{"compound": "Hf2ZnB2", "space_group": "Cmmm", "method": "r2SCAN", "resistivity times mean free path along worst axis [×10⁻¹⁶ Ω m²]": 23.9}